Computed values

rhombohedral RbTmO2 (R-3m, no. 166), hole self-trapping by DFT-r2SCAN => energy gain upon self-trapping 0.49 eV, Et − Ev 1.35 eV, strain energy of the distorted lattice 0.86 eV